Simulation summary

formula, space group, method, result
YSc6N7, C2/m, PBEsol, conventional cell volume 326.0 Å³; number of atoms in the cell 28
orthorhombic Al1 Ga1 Ni1 Y1, Cmc2_1, PBEsol, conventional cell volume 272.3 Å³; number of formula units Z 4; volume per atom 17.02 Å³
Pd2CoIn, P4/mmm, HSE06, conventional cell volume (4 atoms) 62.71 Å³
D022 TiAl3, I4/mmm, mBEEF, conventional cell volume (Z = 2) 124.5 Å³
ThCr2Si2-type SrCo2Si2, -, SG4, conventional cell volume (Z = 2) 158.5 Å³
orthorhombic Co1 Pt1 Rh1 Ta1, Pmmm, LDA, conventional cell volume (Z = 1) 53.87 Å³
BiSbSTe2, C2/m, rVV10, conventional cell volume (Z = 4) 647.9 Å³
Ta3NbN5, Cm, PBEsol, conventional cell volume (Z = 2) 198.3 Å³; volume per atom 11.02 Å³
Na2BaGeO4, I-42m, HSE06, conventional cell volume (16 atoms) 237.6 Å³
monoclinic Bi2 Sb2 Se3 Te3, C2/m, SevenNet-l3i5+D3(BJ) (machine-learned potential), conventional cell volume (20 atoms) 599.9 Å³
M'-LuTaO4, P2/c, LDA, conventional cell volume (12 atoms) 137.3 Å³
rhombohedral Co1 Pd2 Sc4 Zn1, R-3m, MACE-MPA-0 (machine-learned potential), conventional cell volume (hexagonal axes) 421.3 Å³; number of atoms in the cell 24
monoclinic Ge2 Se1 Te1, Pm, r2SCAN+D4, conventional cell volume 104.6 Å³; number of formula units Z 1
BaPd5, P6/mmm, PET-OMAD-S (machine-learned potential), conventional cell volume 112.7 Å³; number of atoms in the cell 6; volume per atom 18.78 Å³
tetragonal Al2 Co1 Rh1, P4/mmm, LDA, conventional cell volume 47.97 Å³; number of formula units Z 1; volume per atom 11.99 Å³
B2 NiAl, Pm-3m, PBE, conventional cell volume (2 atoms) 24.23 Å³
tetragonal In5 Mg1, P4/mmm, r2SCAN, conventional cell volume (Z = 1) 151.0 Å³; volume per atom 25.17 Å³
LiSr2H4, I4/mmm, r2SCAN, conventional cell volume (Z = 2) 196.4 Å³
tetragonal Mg2 O1 S1, P4/mmm, PBE, conventional cell volume 56.53 Å³; number of atoms in the cell 4
tetragonal Nb5 Se2, I4/mmm, r2SCAN+rVV10, conventional cell volume (Z = 2) 264.0 Å³
triclinic Ca1 O5 Pb1 Ti1, P-1, MACE-MPA-0+D3(BJ) (machine-learned potential), conventional cell volume (16 atoms) 206.0 Å³
hexagonal As1 Ge2 Ti3 Zr3, P-62m, r2SCAN+D3(BJ), conventional cell volume 158.8 Å³; number of formula units Z 1
monoclinic La3 N1 P1 Sb1, P2_1/m, SevenNet-l3i5 (machine-learned potential), conventional cell volume (12 atoms) 369.7 Å³
ZrTiO4, Cmmm, MACE-MPA-0 (machine-learned potential), conventional cell volume 143.8 Å³; number of atoms in the cell 12
rhombohedral Cd1 In1 P1 Se1, R3m, HSE06, conventional cell volume (hexagonal axes) 326.4 Å³; number of formula units Z 3; volume per atom 27.20 Å³
tetragonal Cd1 H2 Rh2, I4/mmm, r2SCAN, conventional cell volume (10 atoms) 102.0 Å³
rhombohedral N4 Sc3 Zr2, R-3m, N12, conventional cell volume (hexagonal axes) 344.5 Å³; number of formula units Z 3
tetragonal Mg1 Pb2 Sn2 Te5, P4mm, PET-MAD-S 1.6 (machine-learned potential), conventional cell volume (Z = 1) 317.6 Å³; volume per atom 31.76 Å³
B1 LiF, -, r2SCAN, conventional cell volume (8 atoms) 63.53 Å³
trigonal In2 Sb2 Yb1, P-3m1, r2SCAN, conventional cell volume 155.5 Å³; number of formula units Z 1
tetragonal Nb1 O2 Sr1, P4/mmm, r2SCAN, conventional cell volume (Z = 2) 116.6 Å³
hexagonal C2 Ru4 S1 Se1, P-6m2, LDA, conventional cell volume 99.62 Å³; number of formula units Z 1